crystal; space group; functional; result
potassium sodium ruthenium chloride (K2NaRuCl6); No. 12; r2SCAN+rVV10; "effective density of valence states at 300 K 9.4e+19 per cm³; distance to the next valence band of its spin 0.13 eV; distance to the valence top of the other spin 0.34 eV"
chromic arsenate; No. 62; r2SCAN+U; "effective density of valence states at 300 K 1.9e+20 per cm³; distance to the next valence band of its spin 0.00 eV; distance to the valence top of the other spin 1.03 eV"
sodium zinc manganese oxide (Na2ZnMn2O6); No. 12; r2SCAN+U; "effective density of valence states at 300 K 3.2e+20 per cm³; distance to the next valence band of its spin 0.08 eV; distance to the valence top of the other spin 0.19 eV"
Co6F7O5; No. 1; r2SCAN+U; "effective density of valence states at 300 K 3.4e+20 per cm³; distance to the next valence band of its spin 0.13 eV; distance to the valence top of the other spin 0.02 eV"
cesium manganese fluoride (Cs3MnF7); No. 127; r2SCAN+U; "effective density of valence states at 300 K 1.6e+21 per cm³; distance to the next valence band of its spin 0.00 eV; distance to the valence top of the other spin 0.00 eV"
potassium cerium hafnium sulfide (K2Ce2HfS6); No. 12; r2SCAN+rVV10; "effective density of valence states at 300 K 1.2e+21 per cm³; distance to the next valence band of its spin 0.00 eV; distance to the valence top of the other spin 2.01 eV"
strontium cobalt iron oxide (Sr4CoFeO8); No. 65; r2SCAN+U; "effective density of valence states at 300 K 7.2e+18 per cm³; distance to the next valence band of its spin 0.32 eV; distance to the valence top of the other spin 0.66 eV"
Mg10FeO11; P-1; r2SCAN+U; "effective density of valence states at 300 K 7.2e+20 per cm³; distance to the next valence band of its spin 1.94 eV; distance to the valence top of the other spin 0.90 eV"
potassium lithium manganese fluoride (KLiMn2F6); No. 146; r2SCAN+U; "effective density of valence states at 300 K 2.6e+21 per cm³; distance to the next valence band of its spin 0.00 eV; distance to the valence top of the other spin 0.10 eV"
Fr2RbMoF6; Fm-3m; r2SCAN+U; "effective density of valence states at 300 K 4.6e+21 per cm³; distance to the next valence band of its spin 0.00 eV"
Rb2PuBr6; P4/mnc; r2SCAN+rVV10; "effective density of valence states at 300 K 2.7e+20 per cm³; distance to the next valence band of its spin 0.00 eV; distance to the valence top of the other spin 0.47 eV"
C10H18Cl3EuN2O5; No. 2; r2SCAN+rVV10; "effective density of valence states at 300 K 5.6e+20 per cm³; distance to the next valence band of its spin 0.01 eV; distance to the valence top of the other spin 0.01 eV"
F3O2V2; No. 2; r2SCAN+U; "effective density of valence states at 300 K 1.1e+20 per cm³; distance to the next valence band of its spin 0.07 eV; distance to the valence top of the other spin 2.12 eV"
Ba3IrLiO9Ru; No. 186; r2SCAN meta-GGA; "effective density of valence states at 300 K 2.4e+20 per cm³; distance to the next valence band of its spin 0.01 eV; distance to the valence top of the other spin 0.28 eV"
francium europium bromide (FrEuBr3); No. 63; r2SCAN+rVV10; "effective density of valence states at 300 K 3.1e+21 per cm³; distance to the next valence band of its spin 0.00 eV"
cesium cobalt protactinium oxide (Cs2Co2PaO6); No. 11; r2SCAN+U; "effective density of valence states at 300 K 3e+20 per cm³; distance to the next valence band of its spin 0.04 eV; distance to the valence top of the other spin 0.29 eV"
rhodonite (manganese(II) metasilicate); No. 2; r2SCAN+U; "effective density of valence states at 300 K 9.6e+20 per cm³; distance to the next valence band of its spin 0.01 eV; distance to the valence top of the other spin 0.00 eV"
CaFe2O4; Pnma; r2SCAN+U; "effective density of valence states at 300 K 1.3e+20 per cm³; distance to the next valence band of its spin 0.00 eV; distance to the valence top of the other spin 0.15 eV"
LVPF; No. 2; r2SCAN+U; "effective density of valence states at 300 K 2.8e+20 per cm³; distance to the next valence band of its spin 0.15 eV; distance to the valence top of the other spin 1.86 eV"
K4Np3PuS8; R-3m; r2SCAN+rVV10; "effective density of valence states at 300 K 4.5e+19 per cm³; distance to the next valence band of its spin 0.09 eV; distance to the valence top of the other spin 2.34 eV"
Fr3MnF6; I4/mmm; r2SCAN+U; "effective density of valence states at 300 K 3e+20 per cm³; distance to the next valence band of its spin 1.87 eV; distance to the valence top of the other spin 2.25 eV"
rubidium silver technetium fluoride (RbAgTcF6); No. 163; r2SCAN meta-GGA; "effective density of valence states at 300 K 1.4e+21 per cm³; distance to the next valence band of its spin 0.00 eV; distance to the valence top of the other spin 0.84 eV"
AlMo4Se8; F-43m; r2SCAN meta-GGA; "effective density of valence states at 300 K 2e+20 per cm³; distance to the next valence band of its spin 0.12 eV; distance to the valence top of the other spin 0.14 eV"
cesium copper manganese bromide (Cs2CuMnBr6); No. 129; r2SCAN+U+rVV10; "effective density of valence states at 300 K 3.3e+19 per cm³; distance to the next valence band of its spin 0.41 eV; distance to the valence top of the other spin 0.47 eV"